First-principles data

According to the Bethe-Salpeter equation (on r2SCAN's bands), Li5InO4 (P2/m) has a binding energy of the lowest singlet exciton by the Bethe-Salpeter equation of 0.699 eV, a height of the first bright exciton above the lowest singlet of 0.000 meV, a total oscillator strength of the first bright exciton of 1.89 per nm³, a best-polarised oscillator strength of the first bright exciton of 5.7 per nm³ and a height of the lowest singlet exciton above the lowest triplet of 364.5 meV.
At the the Bethe-Salpeter equation (on r2SCAN's bands) level, CaWO4 (I41/a) (gap: HSE06) shows a binding energy of the lowest singlet exciton by the Bethe-Salpeter equation of 1.542 eV, a height of the first bright exciton above the lowest singlet of 324 meV, a total oscillator strength of the first bright exciton of 0.32 per nm³, a best-polarised oscillator strength of the first bright exciton of 1.0 per nm³ and a height of the lowest singlet exciton above the lowest triplet of 249.5 meV.
At the the Bethe-Salpeter equation (on r2SCAN's bands) level, SrGe(BO3)2 (P21/c) shows a binding energy of the lowest singlet exciton by the Bethe-Salpeter equation of 1.291 eV, a height of the first bright exciton above the lowest singlet of 86 meV, a separation of the lowest singlet from the first that isn't dark of 8 meV, a total oscillator strength of the first bright exciton of 0.14 per nm³, a best-polarised oscillator strength of the first bright exciton of 0.4 per nm³ and a height of the lowest singlet exciton above the lowest triplet of 166.2 meV.
According to the Bethe-Salpeter equation (on r2SCAN's bands), LiGaCl4 (P21/c) has a binding energy of the lowest singlet exciton by the Bethe-Salpeter equation of 1.654 eV, a height of the first bright exciton above the lowest singlet of 150 meV, a separation of the lowest singlet from the first that isn't dark of 13 meV, a total oscillator strength of the first bright exciton of 0.14 per nm³, a best-polarised oscillator strength of the first bright exciton of 0.4 per nm³ and a height of the lowest singlet exciton above the lowest triplet of 369.8 meV.
At the the Bethe-Salpeter equation (on r2SCAN's bands) level, Si(PO4)(OH) (C2/c) (gap: G0W0) shows a binding energy of the lowest singlet exciton by the Bethe-Salpeter equation of 0.794 eV, a separation of the lowest singlet from the first that isn't dark of 474 meV and a height of the lowest singlet exciton above the lowest triplet of 228.5 meV.
According to the Bethe-Salpeter equation (on r2SCAN's bands), Sb2O2(SO4) (C2) has a binding energy of the lowest singlet exciton by the Bethe-Salpeter equation of 0.918 eV, a height of the first bright exciton above the lowest singlet of 0.000 meV, a separation of the lowest singlet from the first that isn't dark of 0.000 meV, a total oscillator strength of the first bright exciton of 2.52 per nm³, a best-polarised oscillator strength of the first bright exciton of 7.5 per nm³ and a height of the lowest singlet exciton above the lowest triplet of 803.7 meV.
At the the Bethe-Salpeter equation (on r2SCAN's bands) level, CsTaCl6 (C2/c) shows a binding energy of the lowest singlet exciton by the Bethe-Salpeter equation of 2.005 eV, a height of the first bright exciton above the lowest singlet of 620 meV, a separation of the lowest singlet from the first that isn't dark of 549 meV, a total oscillator strength of the first bright exciton of 0.17 per nm³, a best-polarised oscillator strength of the first bright exciton of 0.5 per nm³ and a height of the lowest singlet exciton above the lowest triplet of 270.6 meV.
At the the Bethe-Salpeter equation (on r2SCAN's bands) level, KZnHF2 (P4/mmm) shows a binding energy of the lowest singlet exciton by the Bethe-Salpeter equation of 0.659 eV, a height of the first bright exciton above the lowest singlet of 0.000 meV, a separation of the lowest singlet from the first that isn't dark of 0.000 meV, a total oscillator strength of the first bright exciton of 2.81 per nm³, a best-polarised oscillator strength of the first bright exciton of 8.4 per nm³ and a height of the lowest singlet exciton above the lowest triplet of 401.1 meV.
At the the Bethe-Salpeter equation (on r2SCAN's bands) level, CsScH4 (P4/mmm) shows a binding energy of the lowest singlet exciton by the Bethe-Salpeter equation of 0.652 eV.
At the the Bethe-Salpeter equation (on r2SCAN's bands) level, SnO (Cmcm) (gap: G0W0) shows a binding energy of the lowest singlet exciton by the Bethe-Salpeter equation of 0.400 eV and a height of the lowest singlet exciton above the lowest triplet of 157.1 meV.
According to the Bethe-Salpeter equation (on r2SCAN's bands), CuNbCl6 (R3) has a binding energy of the lowest singlet exciton by the Bethe-Salpeter equation of 0.603 eV, a total oscillator strength of the first bright exciton of 1.01 per nm³ and a height of the lowest singlet exciton above the lowest triplet of 43.3 meV.
At the the Bethe-Salpeter equation (on r2SCAN's bands) level, Rb3AuCl2 (P63/mcm) shows a binding energy of the lowest singlet exciton by the Bethe-Salpeter equation of 1.160 eV, a height of the first bright exciton above the lowest singlet of 0.000 meV, a total oscillator strength of the first bright exciton of 2.01 per nm³, a best-polarised oscillator strength of the first bright exciton of 6.0 per nm³ and a height of the lowest singlet exciton above the lowest triplet of 698.9 meV.
According to the Bethe-Salpeter equation (on r2SCAN's bands), C4H8O2N4 (P-1) has a binding energy of the lowest singlet exciton by the Bethe-Salpeter equation of 1.119 eV, a height of the first bright exciton above the lowest singlet of 0.000 meV, a total oscillator strength of the first bright exciton of 2.63 per nm³, a best-polarised oscillator strength of the first bright exciton of 7.9 per nm³ and a splitting between the lowest singlet and triplet excitons of 1285.4 meV.
According to the Bethe-Salpeter equation (on r2SCAN's bands), AgScF6 (P21/c) has a binding energy of the lowest singlet exciton by the Bethe-Salpeter equation of 1.583 eV, a separation of the first bright exciton from the lowest singlet of 601 meV, a total oscillator strength of the first bright exciton of 0.79 per nm³, a best-polarised oscillator strength of the first bright exciton of 2.4 per nm³ and a height of the lowest singlet exciton above the lowest triplet of 518.4 meV.
According to the Bethe-Salpeter equation (on r2SCAN's bands), KNaAl2H8 (R-3m) has a binding energy of the lowest singlet exciton by the Bethe-Salpeter equation of 1.328 eV, a height of the first bright exciton above the lowest singlet of 0.000 meV, a separation of the lowest singlet from the first that isn't dark of 0.000 meV, a total oscillator strength of the first bright exciton of 6.85 per nm³, a best-polarised oscillator strength of the first bright exciton of 10.3 per nm³ and a height of the lowest singlet exciton above the lowest triplet of 448.0 meV.
At the the Bethe-Salpeter equation (on r2SCAN's bands) level, NiP2S6 (P2) shows a binding energy of the lowest singlet exciton by the Bethe-Salpeter equation of 0.624 eV and a height of the lowest singlet exciton above the lowest triplet of 656.8 meV.
According to the Bethe-Salpeter equation (on r2SCAN's bands), Zn2SCl2 (I-4m2) has a binding energy of the lowest singlet exciton by the Bethe-Salpeter equation of 0.345 eV, a height of the first bright exciton above the lowest singlet of 0.000 meV and a total oscillator strength of the first bright exciton of 1.98 per nm³.
At the the Bethe-Salpeter equation (on r2SCAN's bands) level, Ba2PdTiO6 (P3m1) shows a binding energy of the lowest singlet exciton by the Bethe-Salpeter equation of 1.407 eV, a height of the first bright exciton above the lowest singlet of 993 meV, a total oscillator strength of the first bright exciton of 1.63 per nm³, a best-polarised oscillator strength of the first bright exciton of 4.9 per nm³ and a height of the lowest singlet exciton above the lowest triplet of 334.2 meV.
According to the Bethe-Salpeter equation (on r2SCAN's bands), K2Si2O5 (C2/c) (gap: G0W0) has a binding energy of the lowest singlet exciton by the Bethe-Salpeter equation of 1.132 eV, a height of the first bright exciton above the lowest singlet of 0.000 meV, a separation of the lowest singlet from the first that isn't dark of 0.000 meV, a total oscillator strength of the first bright exciton of 0.39 per nm³, a best-polarised oscillator strength of the first bright exciton of 1.2 per nm³ and a height of the lowest singlet exciton above the lowest triplet of 163.8 meV.
At the the Bethe-Salpeter equation (on r2SCAN's bands) level, CdSeO3 (R-3) shows a binding energy of the lowest singlet exciton by the Bethe-Salpeter equation of 0.544 eV, a height of the first bright exciton above the lowest singlet of 0.000 meV, a total oscillator strength of the first bright exciton of 1.14 per nm³ and a height of the lowest singlet exciton above the lowest triplet of 310.6 meV.
According to the Bethe-Salpeter equation (on r2SCAN's bands), MoSb2O6 (Fmm2) has a binding energy of the lowest singlet exciton by the Bethe-Salpeter equation of 0.382 eV.
At the the Bethe-Salpeter equation (on r2SCAN's bands) level, NaBaTeCl (P4/nmm) shows a binding energy of the lowest singlet exciton by the Bethe-Salpeter equation of 0.401 eV, a height of the first bright exciton above the lowest singlet of 173 meV and a height of the lowest singlet exciton above the lowest triplet of 94.7 meV.
According to the Bethe-Salpeter equation (on r2SCAN's bands), CsPbF3 (R3c) has a binding energy of the lowest singlet exciton by the Bethe-Salpeter equation of 0.721 eV, a height of the first bright exciton above the lowest singlet of 0.000 meV, a total oscillator strength of the first bright exciton of 5.03 per nm³ and a height of the lowest singlet exciton above the lowest triplet of 404.8 meV.
According to the Bethe-Salpeter equation (on r2SCAN's bands), BaCaH4 (Pmc21) has a binding energy of the lowest singlet exciton by the Bethe-Salpeter equation of 0.598 eV and a height of the lowest singlet exciton above the lowest triplet of 234.5 meV.
According to the Bethe-Salpeter equation (on r2SCAN's bands), cubic RbBH4 (F-43m) has a binding energy of the lowest singlet exciton by the Bethe-Salpeter equation of 1.585 eV, a height of the first bright exciton above the lowest singlet of 209 meV and a total oscillator strength of the first bright exciton of 18.80 per nm³.
According to the Bethe-Salpeter equation (on r2SCAN's bands), NH4CuMoS4 (I-4) has a binding energy of the lowest singlet exciton by the Bethe-Salpeter equation of 0.754 eV, a height of the first bright exciton above the lowest singlet of 287 meV, a separation of the lowest singlet from the first that isn't dark of 0.000 meV, a total oscillator strength of the first bright exciton of 0.52 per nm³, a best-polarised oscillator strength of the first bright exciton of 0.8 per nm³ and a height of the lowest singlet exciton above the lowest triplet of 175.0 meV.
According to the Bethe-Salpeter equation (on r2SCAN's bands), Hg2HfCl6 (P-1) has a binding energy of the lowest singlet exciton by the Bethe-Salpeter equation of 0.382 eV, a height of the first bright exciton above the lowest singlet of 0.000 meV, a total oscillator strength of the first bright exciton of 1.36 per nm³, a best-polarised oscillator strength of the first bright exciton of 4.1 per nm³ and a height of the lowest singlet exciton above the lowest triplet of 543.2 meV.
According to the Bethe-Salpeter equation (on r2SCAN's bands), Hg3SiF6 (R-3) has a binding energy of the lowest singlet exciton by the Bethe-Salpeter equation of 0.957 eV, a height of the first bright exciton above the lowest singlet of 0.000 meV, a total oscillator strength of the first bright exciton of 9.48 per nm³, a best-polarised oscillator strength of the first bright exciton of 28.5 per nm³ and a height of the lowest singlet exciton above the lowest triplet of 963.4 meV.
At the the Bethe-Salpeter equation (on r2SCAN's bands) level, Si8B2As4O25 (R3) (gap: G0W0) shows a binding energy of the lowest singlet exciton by the Bethe-Salpeter equation of 2.416 eV, a height of the first bright exciton above the lowest singlet of 161 meV, a separation of the lowest singlet from the first that isn't dark of 161 meV, a total oscillator strength of the first bright exciton of 0.12 per nm³, a best-polarised oscillator strength of the first bright exciton of 0.4 per nm³ and a height of the lowest singlet exciton above the lowest triplet of 511.5 meV.
According to the Bethe-Salpeter equation (on r2SCAN's bands), K2In2Al3F13 (C2/m) has a binding energy of the lowest singlet exciton by the Bethe-Salpeter equation of 0.807 eV, a height of the first bright exciton above the lowest singlet of 0.000 meV, a separation of the lowest singlet from the first that isn't dark of 0.000 meV, a total oscillator strength of the first bright exciton of 3.04 per nm³, a best-polarised oscillator strength of the first bright exciton of 9.1 per nm³ and a height of the lowest singlet exciton above the lowest triplet of 499.7 meV.
At the the Bethe-Salpeter equation (on r2SCAN's bands) level, inverse perovskite LiBaH3 shows a binding energy of the lowest singlet exciton by the Bethe-Salpeter equation of 0.189 eV, a height of the first bright exciton above the lowest singlet of 0.000 meV, a total oscillator strength of the first bright exciton of 1.18 per nm³, a best-polarised oscillator strength of the first bright exciton of 1.2 per nm³ and a height of the lowest singlet exciton above the lowest triplet of 25.6 meV.
According to the Bethe-Salpeter equation (on r2SCAN's bands), LiGeTaO5 (Cc) (gap: HSE06) has a binding energy of the lowest singlet exciton by the Bethe-Salpeter equation of 1.009 eV, a height of the first bright exciton above the lowest singlet of 327 meV, a total oscillator strength of the first bright exciton of 0.67 per nm³, a best-polarised oscillator strength of the first bright exciton of 2.0 per nm³ and a height of the lowest singlet exciton above the lowest triplet of 221.0 meV.